| Formula | Symmetry | Case | Method | Result |
|---|---|---|---|---|
| W2Se3Te | P-6m2 | neutral W vacancy (site 1 of 3), 36-atom cell | r2SCAN+rVV10 | mean radial displacement of the defect's first coordination shell (positive outward) 0.041 Å; max. displacement of host atoms 0.069 Å |
| Sn4SeS3 | Pmn21 | - | r2SCAN+rVV10 | S 3p-band center vs. VBM (occupied states) -3.26 eV |